Simulation summary

Sc3PtNi2 (P4/mmm) | LDA | volume of the conventional unit cell (Z = 1) 92.79 Å³ | volume per atom 15.47 Å³
Al3Ga2N5 (#160) | PBEsol | volume of the conventional unit cell (hexagonal axes) 325.0 Å³ | number of formula units Z 3
CuO6Sc3 (#74) | r²SCAN | volume of the conventional unit cell (40 atoms) 461.2 Å³ | volume per atom 11.53 Å³
Al5N2P2Sb (I-4m2) | PBEsol | volume of the conventional unit cell (20 atoms) 337.6 Å³
SrCd3Al2 (P6/mmm) | MS-PBEl | volume of the conventional unit cell (Z = 1) 142.6 Å³
CoGeLa (#109) | r²SCAN | volume of the conventional unit cell (12 atoms) 262.2 Å³
ZrGe (Cmcm) | MACE-MPA-0 (machine-learned potential) | volume of the conventional unit cell 150.4 Å³ | number of atoms in the cell 8 | volume per atom 18.80 Å³
MgRh2Ta (#123) | PET-OMat-S (machine-learned potential) | volume of the conventional unit cell (4 atoms) 63.76 Å³
Cl3FRb4 (#221) | PBEsol+D3 | volume of the conventional unit cell 258.7 Å³ | number of formula units Z 1
Cs2Cu2S4Th (#12) | HSE06 | volume of the conventional unit cell (18 atoms) 473.2 Å³
CrNi3S2Se2 (#35) | r²SCAN | volume of the conventional unit cell 294.9 Å³ | number of atoms in the cell 16 | volume per atom 18.43 Å³
Mg2STe (#160) | PET-OMAD-S (machine-learned potential) | volume of the conventional unit cell (hexagonal axes) 330.3 Å³ | number of formula units Z 3